Computed values

crystal; symmetry; case; theory; remark; surface energy [J/m2]
Ni4GeB; P2_1/m, No. 11; (210)-oriented surface, without spin polarization; r²SCAN; -; 1.7
Lu2Sc4SiS5; Cmcm, No. 63; (021)-oriented surface; r²SCAN; -; 1.1
intermetallic Hf2Ni4ZnAl; P-3m1, No. 164; (10-10)-oriented surface, 10.5 Å slab; PBEsol; -; 2.6
HfTaSe4; C2/m; (100) surface; r2SCAN+rVV10; -; 0.2
Hf2TaSi2; P4/mbm; (310) surface; r²SCAN; -; 2.6
intermetallic Nb4Re; R-3m, No. 166; (12-35)-oriented surface; r²SCAN; -; 2.9
barium uranium oxide (Ba3UO6); R-3, No. 148; (21-34)-oriented surface; r2SCAN+rVV10; -; 0.8
Tl2PdAs4Se8; Cm, No. 8; (110)-oriented surface; r2SCAN+rVV10; -; 0.2
strontium gallium oxide (Sr3Ga2O6); R3c, No. 161; (0001)-oriented surface; r²SCAN; -; 1.0
yttrium indium zirconium nitride (Y2InZrN2); P6_3/mmc, No. 194; (0001)-oriented surface; PBEsol; -; 1.4
intermetallic MgZr2Ir3; P4/mmm, No. 123; (110)-oriented surface, 9.3 Å slab; rMS-RPBEl; doubtful: it includes the strain energy of another functional's geometry; 1.6
dysprosium indium germanide (Dy2InGe2); P4/mbm, No. 127; (211)-oriented surface; r²SCAN; -; 0.9
rubidium potassium gold arsenide (RbKAuAs); Ama2, No. 40; (110)-oriented surface, 12.1 Å slab; PBEsol; -; 0.5
titanium zirconium molybdenum carbide (Ti2ZrMoC4); R3m, No. 160; (11-20)-oriented surface, 6.2 Å slab; r²SCAN; -; 3.1
CaLa2O4; Cmce; (111) surface; r²SCAN; perhaps lowered by a distortion; 0.8
HfTe; P4/nmm; (001) surface; r2SCAN+D4; -; 0.2